DFT results

We ran r2SCAN+SOC on W substituting for Ti (13-fold site) in Ti6FeIn2 [P-62m] (1 in 18) and found that its density of states within about 0.4 eV of the Fermi level is 1.033 states/eV per atom. When a neutral Zr interstitial in HfZr3N2 [P-3m1] (36-atom cell) is calculated with DFT (r2SCAN), the density of states within about 0.4 eV of the Fermi level is 0.596 states/eV per atom. When Ag2SnAsSe2S2 [P1] (periodic 1/1 multilayer) is calculated with r2SCAN+rVV10, the density of states within about 0.4 eV of the Fermi level is 0.375 states/eV per atom. When Zr10Cu4InGa [Cmmm] (P = 5 GPa) is calculated with DFT (r2SCAN), the density of states within about 0.4 eV of the Fermi level is 0.786 states/eV per atom. We ran optPBE-vdW on the neutral Au vacancy (site 3 of 3) in Sr2Au3Ag [Cm] (supercell of 24 atoms) and found that its density of states within about 0.4 eV of the Fermi level is 0.330 states/eV per atom. We ran SCAN on SrZn2Al2 [Fmmm] and found that its density of states within about 0.4 eV of the Fermi level is 0.367 states/eV per atom. We ran DFT (r2SCAN) on the neutral Zr vacancy (site 2 of 2) in Zr4SnC2Se [P-6m2] (supercell of 32 atoms) (remark: doubtful) and found that its density of states within about 0.4 eV of the Fermi level is 0.271 states/eV per atom. We ran DFT-LDA on W3VS5Se3 [P3m1] and found that its density of states within about 0.4 eV of the Fermi level is 0.218 states/eV per atom, its spin polarisation near the Fermi level is -4.71 % and its largest spin moment on one atom is 0.530 μB. We ran r2SCAN+SOC on Ag2In3Sn3 [C222] and found that its density of states within about 0.4 eV of the Fermi level is 0.363 states/eV per atom. When Au3Ag7In2 [P2/m] is calculated with r2SCAN+SOC, the density of states within about 0.4 eV of the Fermi level is 0.301 states/eV per atom. When InBiSbTe [P-1] is calculated with DFT-LDA, the density of states within about 0.4 eV of the Fermi level is 0.355 states/eV per atom. We ran HISS on Ni2GaSiGe2 [P1] and found that its density of states within about 0.4 eV of the Fermi level is 0.181 states/eV per atom. When a neutral H interstitial in Sr2MgIr4Ge3 [P-4m2] (30-atom cell) is calculated with DFT (r2SCAN), the density of states within about 0.4 eV of the Fermi level is 0.343 states/eV per atom. We ran DFT (r2SCAN) on Nb6Mn4CoPd [I4/mmm] and found that its density of states within about 0.4 eV of the Fermi level is 0.925 states/eV per atom, its spin polarisation near the Fermi level is 12.25 % and its largest spin moment on one atom is 2.767 μB. When CdMnTe2 [Pmm2] (lattice fixed to that of CdZnTe2) is calculated with DFT-LDA, the density of states within about 0.4 eV of the Fermi level is 0.463 states/eV per atom, the spin polarisation near the Fermi level is -68.20 % and the largest spin moment on one atom is 4.187 μB. We ran DFT (r2SCAN) on Pb4S6SeTe [R3m] (lattice fixed to that of Sn4S6SeTe) and found that its density of states within about 0.4 eV of the Fermi level is 0.361 states/eV per atom. We ran DFT (r2SCAN) on Hf3ZrFe4 [P4/mmm] and found that its density of states within about 0.4 eV of the Fermi level is 0.515 states/eV per atom. We ran DFT (r2SCAN) on HfTi2Zr6Ag3 [Cmmm] and found that its density of states within about 0.4 eV of the Fermi level is 0.835 states/eV per atom, its highest zone-centre vibration of the computed cell is 225.4 cm⁻¹ and its energy of mixing from HfZr2Ag and TiZr2Ag in the P4/mmm structure is 6.043 meV/atom. We ran SG4 on Ta5Al3 [I4/mcm] (remark: doubtful: the average over energy may be far from the value at the Fermi level itself, and can even change the other way) and found that its density of states within about 0.4 eV of the Fermi level is 0.674 states/eV per atom. When TaV2Ru [F-43m] is calculated with rev-vdW-DF2, the density of states within about 0.4 eV of the Fermi level is 0.773 states/eV per atom. We ran hybrid DFT (HSE06) on Si2C [I-4m2] and found that its density of states within about 0.4 eV of the Fermi level is 0.058 states/eV per atom. We ran DFT-LDA on Y2LuCd3 [P-3m1] and found that its density of states within about 0.4 eV of the Fermi level is 0.912 states/eV per atom. When Sb substituting for Al in purple plague (AuAl2) [Fm-3m] (1 in 16) is calculated with SCAN, the density of states within about 0.4 eV of the Fermi level is 0.255 states/eV per atom. We ran AM05 on BiNi2F9 [P321] and found that its density of states within about 0.4 eV of the Fermi level is 0.314 states/eV per atom, its spin polarisation near the Fermi level is 24.15 % and its largest spin moment on one atom is 0.790 μB.